r2SCAN + SOC gives holes in monoclinic titanium(IV) oxysulfate (TiO(SO4)) in C2/c (remark: The holes are so heavy that they may hop rather than move in bands, which the calculation assumes) a Seebeck coefficient at 900 K (doping 1e+18 per cm³) of 822 μV/K, a Seebeck coefficient at 900 K (doping 1e+19 per cm³) of 623 μV/K, a Seebeck coefficient at 900 K (doping 1e+20 per cm³) of 425 μV/K and a Seebeck coefficient at 900 K (doping 1e+21 per cm³) of 224 μV/K. r2SCAN + SOC predicts that holes in brannerite-type magnesium metavanadate has a Seebeck coefficient at 900 K (doping 1e+18 per cm³) of 836 μV/K, a Seebeck coefficient at 900 K (doping 1e+19 per cm³) of 637 μV/K, a Seebeck coefficient at 900 K (doping 1e+20 per cm³) of 439 μV/K and a Seebeck coefficient at 900 K (doping 1e+21 per cm³) of 242 μV/K. r2SCAN + SOC gives holes in tetragonal AgBaSeF in P4/nmm a Seebeck coefficient at 900 K (doping 1e+18 per cm³) of 688 μV/K, a Seebeck coefficient at 900 K (doping 1e+19 per cm³) of 490 μV/K, a Seebeck coefficient at 900 K (doping 1e+20 per cm³) of 296 μV/K and a Seebeck coefficient at 900 K (doping 1e+21 per cm³) of 123 μV/K. r2SCAN + SOC predicts that holes in orthorhombic Ga3YSrO7 in Cmm2 has a Seebeck coefficient at 900 K (doping 1e+18 per cm³) of 830 μV/K, a Seebeck coefficient at 900 K (doping 1e+19 per cm³) of 631 μV/K, a Seebeck coefficient at 900 K (doping 1e+20 per cm³) of 433 μV/K and a Seebeck coefficient at 900 K (doping 1e+21 per cm³) of 235 μV/K. HSE06 + SOC gives electrons in double perovskite InSr2SbO6 a Seebeck coefficient at 900 K (doping 1e+18 per cm³) of -501 μV/K, a Seebeck coefficient at 900 K (doping 1e+19 per cm³) of -306 μV/K and a Seebeck coefficient at 900 K (doping 1e+20 per cm³) of -130 μV/K. r2SCAN + SOC gives holes in monoclinic Sn4Sr4O11 in Pm (remark: The undoped crystal's own electrons and holes change the coefficient by 10 μV/K or more up to 10¹⁹ per cm³ at 600 K and up to 10²⁰ at 900 K, and the second set's often at heavier doping and lower temperature too. Those values, of which some even have their sign reversed, hang on the gap, and on giving electrons and holes the same relaxation time. r2SCAN usually makes a gap too narrow. HSE06 gives these bands a gap of 0.64 eV) a Seebeck coefficient at 900 K (doping 1e+18 per cm³) of -133 μV/K, a Seebeck coefficient at 900 K (doping 1e+19 per cm³) of -51 μV/K, a Seebeck coefficient at 900 K (doping 1e+20 per cm³) of 235 μV/K and a Seebeck coefficient at 900 K (doping 1e+21 per cm³) of 92 μV/K. r2SCAN + SOC predicts that electrons in monoclinic Al7YN8 in Cm has a Seebeck coefficient at 900 K (doping 1e+18 per cm³) of -483 μV/K, a Seebeck coefficient at 900 K (doping 1e+19 per cm³) of -288 μV/K and a Seebeck coefficient at 900 K (doping 1e+20 per cm³) of -117 μV/K. HSE06 + SOC gives holes in table salt (NaCl) a Seebeck coefficient at 900 K (doping 1e+18 per cm³) of 884 μV/K, a Seebeck coefficient at 900 K (doping 1e+19 per cm³) of 686 μV/K, a Seebeck coefficient at 900 K (doping 1e+20 per cm³) of 488 μV/K and a Seebeck coefficient at 900 K (doping 1e+21 per cm³) of 297 μV/K. HSE06 + SOC predicts that holes in YSi3N5 in P212121 has a Seebeck coefficient at 900 K (doping 1e+18 per cm³) of 806 μV/K, a Seebeck coefficient at 900 K (doping 1e+19 per cm³) of 608 μV/K, a Seebeck coefficient at 900 K (doping 1e+20 per cm³) of 409 μV/K and a Seebeck coefficient at 900 K (doping 1e+21 per cm³) of 211 μV/K. r2SCAN + SOC predicts that electrons in orthorhombic RhYGe2 in Immm (remark: The undoped crystal's own electrons and holes change the coefficient by 10 μV/K or more up to 10²¹ per cm³ at 300 K, up to 10²¹ at 600 K and up to 10²¹ at 900 K, and the second set's often at heavier doping and lower temperature too. Those values hang on the overlap, and on giving electrons and holes the same relaxation time) has a Seebeck coefficient at 900 K (doping 1e+18 per cm³) of -7 μV/K, a Seebeck coefficient at 900 K (doping 1e+19 per cm³) of -7 μV/K, a Seebeck coefficient at 900 K (doping 1e+20 per cm³) of -7 μV/K and a Seebeck coefficient at 900 K (doping 1e+21 per cm³) of -9 μV/K. r2SCAN + SOC predicts that electrons in monoclinic Sc3LaS6 in P21/m (remark: The undoped crystal's own electrons and holes change the coefficient by 10 μV/K or more up to 10¹⁸ per cm³ at 900 K, and the second set's often at heavier doping and lower temperature too. Those values hang on the gap, and on giving electrons and holes the same relaxation time. r2SCAN usually makes a gap too narrow. HSE06 gives these bands a gap of 1.45 eV) has a Seebeck coefficient at 900 K (doping 1e+18 per cm³) of -534 μV/K, a Seebeck coefficient at 900 K (doping 1e+19 per cm³) of -409 μV/K, a Seebeck coefficient at 900 K (doping 1e+20 per cm³) of -216 μV/K and a Seebeck coefficient at 900 K (doping 1e+21 per cm³) of -60 μV/K. HSE06 + SOC gives holes in YAl3O6 in C2/c a Seebeck coefficient at 900 K (doping 1e+18 per cm³) of 775 μV/K, a Seebeck coefficient at 900 K (doping 1e+19 per cm³) of 577 μV/K, a Seebeck coefficient at 900 K (doping 1e+20 per cm³) of 379 μV/K and a Seebeck coefficient at 900 K (doping 1e+21 per cm³) of 184 μV/K.